DFT results

| Formula | Space group | Method | Result |
|---|---|---|---|
| rhombohedral Ga3YN4 | R3m | DFT (PBEsol) | volume of the conventional unit cell (hexagonal axes, Z = 3) 308.6 Å³ |
| Pd2P | Pa-3 | r2SCAN meta-GGA | volume of the conventional unit cell (Z = 4) 189.7 Å³ |
| WMo2Cr3 | Cmmm | r2SCAN meta-GGA | volume of the conventional unit cell (Z = 2) 163.7 Å³; volume per atom 13.64 Å³ |
| trigonal Zr7B8N3 | P-3m1 | r2SCAN meta-GGA | volume of the conventional unit cell (Z = 1) 196.2 Å³ |
| Ti10Ga3As3 | P-62m | r2SCAN meta-GGA | volume of the conventional unit cell 255.8 Å³; number of formula units Z 1; volume per atom 15.99 Å³ |
| tetragonal PdRu5Si4 | P4/mmm | r2SCAN meta-GGA | volume of the conventional unit cell (10 atoms) 127.9 Å³; volume per atom 12.79 Å³ |
| cubic Ga2Sc6N | Fm-3m | r2SCAN meta-GGA | volume of the conventional unit cell 675.7 Å³; number of formula units Z 4; volume per atom 18.77 Å³ |
| MgIn2Se4 | I-4 | r2SCAN meta-GGA | volume of the conventional unit cell 403.8 Å³; number of formula units Z 2 |
| orthorhombic Pb2CaO3 | Pnma | HSE06+D3 | volume of the conventional unit cell 436.1 Å³; number of formula units Z 4; volume per atom 18.17 Å³ |
| orthorhombic Bi4ThY3 | Cmmm | r2SCAN meta-GGA | volume of the conventional unit cell 516.0 Å³; number of atoms in the cell 16; volume per atom 32.25 Å³ |
| TiPtSiGe | Pmn21 | DFT (PBE) | volume of the conventional unit cell 130.3 Å³; number of formula units Z 2; volume per atom 16.29 Å³ |
| orthorhombic IrTi3 | Cmcm | vdW-DF | volume of the conventional unit cell (Z = 4) 259.7 Å³; volume per atom 16.23 Å³ |
| hexagonal Co3Mn2Dy | P6/mmm | r2SCAN meta-GGA | volume of the conventional unit cell 89.16 Å³; number of atoms in the cell 6; volume per atom 14.86 Å³ |
| chalcopyrite CdGeP2 | I-42d | DFT (PBEsol) | volume of the conventional unit cell (16 atoms) 354.2 Å³ |
| orthorhombic Co2YP2 | Fmmm | DFT (PBEsol) | volume of the conventional unit cell 267.2 Å³; number of formula units Z 4 |
| monoclinic MgB2SeS3 | Cm | DFT (PBEsol) | volume of the conventional unit cell 245.4 Å³; number of formula units Z 2 |